First-principles data

Q: What does PBEsol give for Au$_{4}$Cd$_{3}$Zr$_{2}$ (P$\bar{3}$m1, No. 164)?
A: The elastic constant C33 is 195.8 GPa, the elastic constant C44 is 28.94 GPa, the Poisson's ratio (Hill average) is 0.383, the longitudinal speed of sound in a polycrystal is 3.669 km/s, the transverse speed of sound in a polycrystal is 1.598 km/s and the elastic Debye temperature is 201.9 K.

Q: What does PBEsol give for ordered ScP$_{0.5}$As$_{0.5}$ (P6$_{3}$/mmc, No. 194)?
A: The elastic constant C33 is 184.8 GPa, the elastic constant C44 is 81.20 GPa, the Poisson's ratio (Hill average) is 0.241, the longitudinal speed of sound in a polycrystal is 6.517 km/s, the transverse speed of sound in a polycrystal is 3.807 km/s and the elastic Debye temperature is 469.3 K.